amorphous SiC0.067N0.056 (density 2.272 g/cm³) by r2SCAN+rVV10 (remark: a learned potential made the glass) → pressure P -3.2 GPa